Computed values

Task: estimate the r²SCAN result for La2O11Te4 [C2/c].
Answer: mean Bader atomic volume of lanthanum 17.7 Å³, mean Bader atomic volume of tellurium 18.6 Å³ and mean Bader atomic volume of oxygen 14.8 Å³

Q: What does r2SCAN+rVV10 give for Bi2FeLa6 [P-62m]?
A: The mean Bader atomic volume of lanthanum is 28.9 Å³, the mean Bader atomic volume of iron is 29.6 Å³ and the mean Bader atomic volume of bismuth is 42.5 Å³.

Task: estimate the r2SCAN+U+rVV10 result for AgBr6CrTl2 [P2_1/c].
Answer: mean Bader atomic volume of thallium 30.7 Å³, mean Bader atomic volume of silver 18.9 Å³, mean Bader atomic volume of chromium 10.3 Å³ and mean Bader atomic volume of bromine 32.1 Å³

Q: What does r2SCAN+U+rVV10 give for FePtBr6 [C2/c]?
A: The mean Bader atomic volume of iron is 11.8 Å³, the mean Bader atomic volume of platinum is 16.1 Å³ and the mean Bader atomic volume of bromine is 31.6 Å³.

Q: What does r2SCAN+U+rVV10 give for Br7FePd [Pc]?
A: The mean Bader atomic volume of iron is 12.6 Å³, the mean Bader atomic volume of palladium is 14.7 Å³ and the mean Bader atomic volume of bromine is 34.9 Å³.

Task: estimate the r²SCAN result for AlZn2 [I4/mmm].
Answer: mean Bader atomic volume of zinc 15.6 Å³ and mean Bader atomic volume of aluminum 14.0 Å³

Q: What does r2SCAN+rVV10 give for Rb2S3V [C2/m]?
A: The mean Bader atomic volume of rubidium is 28.5 Å³, the mean Bader atomic volume of vanadium is 10.4 Å³ and the mean Bader atomic volume of sulfur is 36.4 Å³.

Task: estimate the r²SCAN result for Pd2PtZn3Zr3 [P-62m].
Answer: mean Bader atomic volume of zirconium 14.3 Å³, mean Bader atomic volume of palladium 22.6 Å³, mean Bader atomic volume of platinum 22.8 Å³ and mean Bader atomic volume of zinc 14.9 Å³

Task: estimate the r²SCAN result for Zr4TiIn5 [P4/mmm].
Answer: mean Bader atomic volume of zirconium 18.3 Å³, mean Bader atomic volume of titanium 14.3 Å³ and mean Bader atomic volume of indium 25.4 Å³

Task: estimate the r2SCAN+rVV10 result for C11H9CeN2O7 [P-1].
Answer: mean Bader atomic volume of nitrogen 14.1 Å³, mean Bader atomic volume of hydrogen 4.8 Å³, mean Bader atomic volume of cerium 17.0 Å³, mean Bader atomic volume of carbon 8.3 Å³ and mean Bader atomic volume of oxygen 15.7 Å³

Task: estimate the r²SCAN result for CFe3Ga [R-3m].
Answer: mean Bader atomic volume of iron 10.8 Å³, mean Bader atomic volume of gallium 14.9 Å³ and mean Bader atomic volume of carbon 9.0 Å³

Q: What does r²SCAN give for Mg2Zr3Pd3 [P63/mcm]?
A: The mean Bader atomic volume of magnesium is 5.9 Å³, the mean Bader atomic volume of zirconium is 17.1 Å³ and the mean Bader atomic volume of palladium is 29.1 Å³.

Task: estimate the r²SCAN result for MgO8Ru2Sr [P-3m1].
Answer: mean Bader atomic volume of strontium 17.6 Å³, mean Bader atomic volume of magnesium 4.7 Å³, mean Bader atomic volume of ruthenium 12.8 Å³ and mean Bader atomic volume of oxygen 17.0 Å³

Q: What does r²SCAN give for B2MgRu5Y2 [P4/mbm]?
A: The mean Bader atomic volume of yttrium is 13.1 Å³, the mean Bader atomic volume of magnesium is 5.4 Å³, the mean Bader atomic volume of ruthenium is 19.4 Å³ and the mean Bader atomic volume of boron is 8.2 Å³.

Task: estimate the r²SCAN result for Ca3In2O6 [Pmc2_1].
Answer: mean Bader atomic volume of calcium 11.5 Å³, mean Bader atomic volume of indium 12.2 Å³ and mean Bader atomic volume of oxygen 14.5 Å³

Task: estimate the r²SCAN result for gadolinium tetraboride [P4/mbm].
Answer: mean Bader atomic volume of gadolinium 15.7 Å³ and mean Bader atomic volume of boron 8.9 Å³

Q: What does r2SCAN+rVV10 give for AsCuIn2Se2 [I-4m2]?
A: The mean Bader atomic volume of copper is 15.7 Å³, the mean Bader atomic volume of indium is 22.1 Å³, the mean Bader atomic volume of arsenic is 32.0 Å³ and the mean Bader atomic volume of selenium is 30.6 Å³.

Q: What does r²SCAN give for Sc6PdC4 [Cmcm]?
A: The mean Bader atomic volume of scandium is 10.4 Å³, the mean Bader atomic volume of palladium is 28.7 Å³ and the mean Bader atomic volume of carbon is 18.5 Å³.

Task: estimate the r²SCAN result for Hf5NbIn2 [I4/mmm].
Answer: mean Bader atomic volume of hafnium 19.7 Å³, mean Bader atomic volume of niobium 23.0 Å³ and mean Bader atomic volume of indium 25.6 Å³

Task: estimate the r²SCAN result for TlPaNpO6 [Imma].
Answer: mean Bader atomic volume of thallium 37.8 Å³, mean Bader atomic volume of protactinium 15.9 Å³, mean Bader atomic volume of neptunium 14.1 Å³ and mean Bader atomic volume of oxygen 17.0 Å³

Q: What does r²SCAN give for AgAuSn [R-3m]?
A: The mean Bader atomic volume of silver is 19.7 Å³, the mean Bader atomic volume of gold is 21.3 Å³ and the mean Bader atomic volume of tin is 24.3 Å³.

Q: What does r²SCAN give for Ni9YZr2 [P4/mmm]?
A: The mean Bader atomic volume of yttrium is 12.7 Å³, the mean Bader atomic volume of zirconium is 12.1 Å³ and the mean Bader atomic volume of nickel is 13.5 Å³.

Task: estimate the r²SCAN result for Ir5Mg3Si2 [P4/mbm].
Answer: mean Bader atomic volume of magnesium 5.3 Å³, mean Bader atomic volume of iridium 23.9 Å³ and mean Bader atomic volume of silicon 7.3 Å³

Q: What does r2SCAN+rVV10 give for AgFrPuSe3 [Cmcm]?
A: The mean Bader atomic volume of francium is 41.3 Å³, the mean Bader atomic volume of silver is 20.7 Å³, the mean Bader atomic volume of plutonium is 20.0 Å³ and the mean Bader atomic volume of selenium is 33.9 Å³.

Q: What does r²SCAN give for B2O6Rb3Sc [P-3m1]?
A: The mean Bader atomic volume of rubidium is 24.1 Å³, the mean Bader atomic volume of scandium is 8.6 Å³, the mean Bader atomic volume of boron is 1.7 Å³ and the mean Bader atomic volume of oxygen is 15.7 Å³.

Q: What does r²SCAN give for Pt2SnY6 [Immm]?
A: The mean Bader atomic volume of yttrium is 21.4 Å³, the mean Bader atomic volume of platinum is 34.6 Å³ and the mean Bader atomic volume of tin is 45.8 Å³.

Q: What does r2SCAN+rVV10 give for AgRbS [Cmcm]?
A: The mean Bader atomic volume of rubidium is 26.7 Å³, the mean Bader atomic volume of silver is 26.9 Å³ and the mean Bader atomic volume of sulfur is 31.7 Å³.

Task: estimate the r2SCAN+rVV10 result for C32H20B2F20P2 [P-1].
Answer: mean Bader atomic volume of carbon 8.8 Å³, mean Bader atomic volume of hydrogen 6.1 Å³, mean Bader atomic volume of boron 4.4 Å³, mean Bader atomic volume of phosphorus 13.2 Å³ and mean Bader atomic volume of fluorine 15.0 Å³

Task: estimate the r²SCAN result for Li4PbPdO6 [C2].
Answer: mean Bader atomic volume of lithium 3.1 Å³, mean Bader atomic volume of lead 13.5 Å³, mean Bader atomic volume of palladium 10.6 Å³ and mean Bader atomic volume of oxygen 14.0 Å³

Task: estimate the r²SCAN result for AuBi2Sc6 [P-62m].
Answer: mean Bader atomic volume of scandium 14.6 Å³, mean Bader atomic volume of gold 41.3 Å³ and mean Bader atomic volume of bismuth 43.1 Å³

Q: What does r²SCAN give for AlAsCa [Cmcm]?
A: The mean Bader atomic volume of calcium is 14.5 Å³, the mean Bader atomic volume of aluminum is 18.6 Å³ and the mean Bader atomic volume of arsenic is 39.4 Å³.

Q: What does r²SCAN give for FeNi2Pt [I-4m2]?
A: The mean Bader atomic volume of iron is 9.9 Å³, the mean Bader atomic volume of nickel is 10.8 Å³ and the mean Bader atomic volume of platinum is 17.5 Å³.